{"compound": "orthorhombic Cr3NiB6", "space_group": "Amm2, no. 38", "method": "PBE", "total spin moment per formula unit [μB]": 0.00}
{"compound": "ZrCo4In", "space_group": "F-43m", "method": "r2SCAN", "total spin moment per formula unit [μB]": 6.52}
{"compound": "tetragonal TlYSe4", "space_group": "P4/nbm, no. 125", "method": "r2SCAN", "total spin moment per formula unit [μB]": 0.00}
{"compound": "hexagonal Rb2O", "space_group": "P-6, no. 174", "method": "r2SCAN", "total spin moment per formula unit [μB]": 0.00}
{"compound": "tetragonal TlLaSe4", "space_group": "P4/nbm, no. 125", "method": "r2SCAN", "total spin moment per formula unit [μB]": 0.00}
{"compound": "trigonal FeSe2", "space_group": "P-3m1, no. 164", "method": "revTPSS", "remark": "not the ground state", "total spin moment per formula unit [μB]": 1.46}
{"compound": "FeCuMn4O8", "space_group": "F-43m", "method": "MS2", "remark": "not the ground state", "total spin moment per formula unit [μB]": 13.00}
{"compound": "tetragonal ZnBe2I4Br2", "space_group": "I-42d, no. 122", "method": "r²SCAN+rVV10", "total spin moment per formula unit [μB]": 0.00}
{"compound": "tetragonal Sr2NiSO6", "space_group": "I4/m, no. 87", "method": "HSE06", "remark": "another spin order may be lower", "total spin moment per formula unit [μB]": 2.0}
{"compound": "orthorhombic V5B6", "space_group": "Amm2, no. 38", "method": "r2SCAN", "total spin moment per formula unit [μB]": 0.00}
{"compound": "WFeIrRh", "space_group": "I-4m2", "method": "HSE06", "total spin moment per formula unit [μB]": 3.24}
{"compound": "hexagonal ZrBe2", "space_group": "P6/mmm, no. 191", "method": "r²SCAN+rVV10", "total spin moment per formula unit [μB]": 0.00}
{"compound": "YCu4Al8", "space_group": "I4/mmm", "method": "r2SCAN", "total spin moment per formula unit [μB]": 0.00}
{"compound": "cubic NbMn4In", "space_group": "F-43m, no. 216", "method": "WC", "remark": "other calculations of this phase find no net moment", "total spin moment per formula unit [μB]": 8.16}
{"compound": "Ti11CrGa6", "space_group": "P-31m", "method": "r2SCAN", "remark": "the magnetic order is undecided", "total spin moment per formula unit [μB]": 2.56}
{"compound": "trigonal LaCrMoO6", "space_group": "P-31c, no. 163", "method": "r²SCAN+U", "total spin moment per formula unit [μB]": 3.00}